1. Sc4Fe2In5 (#10): r2SCAN meta-GGA resistivity × MFP, worst axis 27.0 ×10⁻¹⁶ Ω m², spin polarisation of the current 20 %
2. HfZr2Fe (#12): r2SCAN meta-GGA resistivity × MFP, worst axis 51.9 ×10⁻¹⁶ Ω m²
3. Sc3RuZn8 (R3m): r2SCAN meta-GGA resistivity × MFP, worst axis 35.5 ×10⁻¹⁶ Ω m²
4. Ta3W2Rh (#123): r2SCAN meta-GGA resistivity × MFP, worst axis 16.2 ×10⁻¹⁶ Ω m²